According to DFT (r2SCAN), Ca2Ir4GaSi3 in P-4m2, #115 has an imaginary part of the interband dielectric function at 0.5 eV of 63, an imaginary part of the interband dielectric function at 0.75 eV of 41, an imaginary part of the interband dielectric function at 1 eV of 37, an imaginary part of the interband dielectric function at 1.25 eV of 32, an imaginary part of the interband dielectric function at 1.5 eV of 23 and an imaginary part of the interband dielectric function at 2 eV of 16.